Ba3Bi2F (Cmcm) was studied in r2SCAN+rVV10, where its volume of the unit cell (Z = 4) equals 854.4 Å³. SnSeS (Imma) was studied in PET-MAD-S 1.6 (machine-learned potential), where its volume of the unit cell (Z = 8) equals 606.4 Å³. Within r2SCAN, ScTi2N3 (I4/mmm) is found to have a volume of the unit cell of 120.6 Å³, a number of formula units Z of 2 and a volume per atom of 10.05 Å³. CeTa2O6 (Pmma) was studied in PBE, where its volume of the unit cell (18 atoms) equals 252.0 Å³ and its volume per atom equals 14.00 Å³.